1. Zr₃SnB in Cmcm, No. 63: r²SCAN interband imaginary permittivity ε″ at 3 eV 14, interband imaginary permittivity ε″ at 5 eV 9.7
2. CrNi5Sb in P4/mmm: r²SCAN modulus of rigidity (G) 68.9 GPa, elastic modulus (E) 182 GPa, Poisson's ratio 0.32, mass density 8.59 g cm⁻³, bulk modulus under hydrostatic loading 167 GPa, A^U 1.1
3. AgPdAsO6 in P-31c: r²SCAN Pugh ratio (K/G) 2.22, longitudinal wave speed c_L 5.92 km/s, transverse sound velocity 3.14 km/s, Debye-averaged speed of sound 3.51 km/s, Debye temp. 471 K, κ_min 1.4 W/(m K)
4. C₁₀H₁₀N₄O₄S₂ in P2₁/c, No. 14: r²SCAN+rVV10 electric field gradient (EFG) V_zz at sulfur nuclei 18.8 ×10²¹ V/m², sulfur electric field gradient (EFG) asymmetry parameter 0.73, S quadrupolar coupling constant C_Q (absolute value) 31.5 MHz, highest ν_NQR(S) 17.1 MHz
5. ZnFeF₅·2H₂O in Imma, No. 74: r²SCAN+U spontaneous polarization 0.0 μC/cm2
6. PbF₂(111) with an Ag(001) overlayer: r²SCAN+rVV10 (remark: this method failed a lab check: a work of adhesion's change between two substrates) work of separation 0.59 J m⁻², adhesion work (no more than twice the surface energy of the metal) 0.59 J m⁻², Young–Dupré contact angle 123 degrees
7. Fe₁₄O₁₅ in P1̄, No. 2: Boltzmann equation in r²SCAN+U (remark: without scattering by spins) r2SCAN+U Boltzmann-transport phonon thermal conductivity anisotropy factor (highest/lowest direction) at room temperature 1.13, lattice thermal conductivity along the least conductive direction at room temperature (BTE, r2SCAN+U) 5.37 W/(m K), orientation-averaged phonon thermal conductivity at room temperature from r²SCAN+U Boltzmann transport calculations 5.69 W/(m K), κ_l,avg at room temperature and grain size d = 50 nm from r²SCAN+U 3.5 W/(m K)
8. Li₃MnSiO₄(CO₃) in P2₁/m, No. 11: r²SCAN+U average Bader volume per Li atom 3.3 Å³, average Bader volume per Mn atom 8.2 Å³, average Bader volume per Si atom 2.8 Å³, average Bader volume per C atom 3.4 Å³, average Bader volume per O atom 15.1 Å³
9. HfOS in P213, S on O's site: HSE (remark: further charges may be stable) (+2/+4) charge transition level above the VBM 0.46 eV, (+2/+4) charge transition level below the CBM 3.56 eV, (0/+2) charge transition level above the VBM 0.81 eV, (0/+2) charge transition level below the CBM 3.20 eV
10. Sr3AlHO4 in I4/mcm, holes: HSE06 + SOC (S²σ/τ)_max at room temperature subject to abs(S) ≥ 100 μV/K 13 ×10¹⁰ W/(m K² s)
11. tetragonal As₂O₅, C dopant on an O site, 8b (0.02, 0.76, 0.67), μ_i set by the competing phases the host would decompose into: r²SCAN with HSE06 band edges (remark: further charges may be stable) defect formation energy of the 0 charge state for E_F at the valence band edge 4.67 eV, defect formation energy of the -1 charge state for E_F at the valence band edge 7.99 eV, defect formation energy of the -2 charge state for E_F at the valence band edge 10.86 eV
12. MgGe2Zn2O5 in R3m: HSE E_form -1.29 eV/atom